First-principles data

monoclinic CaB12H12 (C2/c), H-site vacancy, Wyckoff position 8f (0.23, 0.46, 0.4) / r2SCAN with HSE06 band edges (remark: further charges may be stable) / donor level (0/+1) above Ev 2.61 eV / donor level (0/+1) below Ec 3.77 eV / acceptor level (−1/0) above Ev 5.01 eV / acceptor level (−1/0) below Ec 1.37 eV
Hf2La2O7 pyrochlore, Mg substitutional on La / DD-RSH-CAM / donor level (0/+1) above Ev 1.41 eV / donor level (0/+1) below Ec 5.80 eV / acceptor level (−1/0) above Ev 1.74 eV / acceptor level (−1/0) below Ec 5.47 eV
orthorhombic perovskite ScYO3, F substitutional on O, direct coordinates 0.44 0.25 0.63, Wyckoff symbol 4c / r2SCAN with HSE06 band edges (remark: further charges may be stable) / donor level (0/+1) above Ev 5.60 eV / donor level (0/+1) below Ec 0.73 eV
orthorhombic Cs2SO4, O-site vacancy, direct coordinates 0.44 0.25 0.59, Wyckoff symbol 4c / HSE (remark: further charges may be stable; From another starting structure this defect rearranged the whole cell, so a lower form exists, its energies are upper limits, and its levels may be wrong) / donor level (0/+1) above Ev 1.87 eV / donor level (0/+1) below Ec 5.15 eV
rhombohedral InAsF6 (R-3), F-site vacancy / r2SCAN with HSE06 band edges (remark: further charges may be stable) / donor level (0/+1) above Ev 0.95 eV / donor level (0/+1) below Ec 3.83 eV / acceptor level (−1/0) above Ev 1.82 eV / acceptor level (−1/0) below Ec 2.96 eV
Bi2Si3O9 (P63/m), Pb on Bi's site / DD-RSH-CAM / donor level (0/+1) above Ev 1.45 eV / donor level (0/+1) below Ec 5.19 eV / acceptor level (−1/0) above Ev 1.95 eV / acceptor level (−1/0) below Ec 4.68 eV
Cu2HgSiTe2Se2 (C2), N on Te's site / DD-RSH-CAM / acceptor level (−1/0) above Ev 0.02 eV / acceptor level (−1/0) below Ec 1.07 eV
orthorhombic BeMgO2 (Pna21), Li substitutional on Mg / DD-RSH-CAM (remark: further charges may be stable) / acceptor level (−1/0) above Ev 2.72 eV / acceptor level (−1/0) below Ec 5.97 eV
orthorhombic Sc2TeS2 (Immm), Cl substitutional on S / HSE (remark: further charges may be stable) / donor level (0/+1) above Ev 1.50 eV / donor level (0/+1) below Ec 0.03 eV
rhombohedral SiAsTe3 (R-3), As-site vacancy / HSE (remark: From another starting structure this defect rearranged the whole cell, so a lower form exists, its energies are upper limits, and its levels may be wrong) / acceptor level (−1/0) above Ev 0.00 eV / acceptor level (−1/0) below Ec 1.03 eV / double acceptor level (−2/−1) above Ev 0.02 eV / double acceptor level (−2/−1) below Ec 1.01 eV / triple acceptor level (−3/−2) above Ev 0.04 eV / triple acceptor level (−3/−2) below Ec 0.98 eV
ZrHfO4 (Pc), Mg substitutional on Hf neighboring a W substitutional on Hf, ordered arrangement of the alloy atoms / PBE0 (remark: the host may rearrange around Mg_Hf–W_Hf(+3); the host may rearrange around Mg_Hf–W_Hf(+2)) / triple donor level (+2/+3) above Ev 0.96 eV
tetragonal TiHfBa2O6 (P4mm), Nb substitutional on Ti / r2SCAN with HSE06 band edges (remark: further charges may be stable) / donor level (0/+1) above Ev 3.54 eV